First-principles data

BaIn2Te4 (space group P1, no. 1)
functional: r2SCAN+rVV10
unit cell volume (7 atoms): 266.7 Å³

Sr2HfPbO6 (space group P4/m, no. 83)
functional: PBE
cell volume: 145.9 Å³
number of atoms in the cell: 10
volume per atom: 14.59 Å³

TiMoB3 (space group Cmcm, no. 63)
functional: r2SCAN
volume of the conventional unit cell (Z = 4): 184.2 Å³

TiCd2Sn (space group P4/mmm, no. 123)
functional: PET-OMAD-S (machine-learned potential)
cell volume V (Z = 1): 77.86 Å³

TaRh2Ru (space group P4/mmm, no. 123)
functional: PET-OMat-S (machine-learned potential)
volume of the unit cell (Z = 1): 58.98 Å³
volume per atom: 14.75 Å³

In3Te (space group R-3m, no. 166)
functional: r2SCAN+SOC
cell volume V (hexagonal axes): 353.6 Å³
number of formula units Z: 3
volume per atom: 29.47 Å³

Ge3S2Se2Te2 (space group P3m1, no. 156)
functional: r2SCAN+rVV10
cell volume V: 209.2 Å³
number of atoms in the cell: 9

La4PtNiPd2 (space group Pmm2, no. 25)
functional: PET-OMat-S (machine-learned potential)
cell volume V (8 atoms): 200.6 Å³

CuNi2InSb (space group P3m1, no. 156)
functional: r2SCAN+rVV10
cell volume V: 77.92 Å³
number of formula units Z: 1

BaAl2Ge2 (space group P-3m1, no. 164)
functional: r2SCAN
unit cell volume: 123.9 Å³
number of formula units Z: 1

hcp nickel (space group P63/mmc, no. 194)
functional: MACE-MPA-0 (machine-learned potential)
conventional cell volume (2 atoms): 21.79 Å³

LaCuSi3 (space group Cmmm, no. 65)
functional: r2SCAN
unit cell volume (Z = 4): 370.0 Å³

cadmium telluromolybdate (space group P-421m, no. 113)
functional: r2SCAN0
conventional cell volume (18 atoms): 251.5 Å³
volume per atom: 13.97 Å³

Ba2HoRuO6 (space group Fm-3m)
functional: r2SCAN
unit cell volume: 578.4 Å³
number of formula units Z: 4

Ta2Mo2GeSi7 (space group P4mm)
functional: LAK
volume of the unit cell (12 atoms): 172.2 Å³
volume per atom: 14.35 Å³

zinc tin trioxide (space group R3m, no. 160)
functional: r2SCAN+rVV10
volume of the unit cell (hexagonal axes): 175.8 Å³
number of formula units Z: 3
volume per atom: 11.72 Å³

K2SrP2O6 (space group C2/m)
functional: r2SCAN
cell volume (Z = 2): 348.9 Å³

Hf2Pd4Pt9 (space group P63/mcm, no. 193)
functional: r2SCAN
cell volume: 468.6 Å³
number of atoms in the cell: 30

diarsenic triselenide (space group C2/m, no. 12)
functional: r2SCAN+rVV10
cell volume V (Z = 4): 483.8 Å³

Hf3AsP2 (space group P63/mmc, no. 194)
functional: r2SCAN
volume of the conventional unit cell: 221.3 Å³
number of formula units Z: 2

LaTiBO5 (space group P31, no. 144)
functional: r2SCAN
unit cell volume (24 atoms): 288.7 Å³

Pb2ZnS3 (space group I4/mmm, no. 139)
functional: MACE-MPA-0 (machine-learned potential)
volume of the conventional unit cell (12 atoms): 315.7 Å³

ordered Ga0.75Al0.25P0.25As0.75 (space group Amm2, no. 38)
functional: PBEsol
conventional cell volume (16 atoms): 352.8 Å³

RbSnBi (space group P63mc)
functional: r2SCAN
unit-cell volume (6 atoms): 247.0 Å³
volume per atom: 41.17 Å³

Fr2SnH6 (space group P-3m1, no. 164)
functional: SCAN
unit-cell volume (9 atoms): 170.8 Å³

CaMgMn (space group Pnma)
functional: PBE
volume of the unit cell: 304.2 Å³
number of atoms in the cell: 12
volume per atom: 25.35 Å³

Sr2Mg2Zn (space group C2/c, no. 15)
functional: r2SCAN
volume of the conventional unit cell (20 atoms): 631.6 Å³

Pt3Cd2Cu (space group P-3m1, no. 164)
functional: WC
unit-cell volume (6 atoms): 94.31 Å³

BaAg2SnS4 (space group I222)
functional: r2SCAN+rVV10
cell volume V (16 atoms): 395.5 Å³

CuMn(PO4)2 (space group P-1)
functional: r2SCAN
unit cell volume: 129.5 Å³
number of atoms in the cell: 12

Ba3ThS7 (space group Imm2)
functional: r2SCAN+rVV10
conventional cell volume: 619.7 Å³
number of atoms in the cell: 22

ordered AgCl0.5I0.5 (space group P3m1, no. 156)
functional: GFN1-xTB (tight binding)
cell volume V: 127.8 Å³
number of atoms in the cell: 4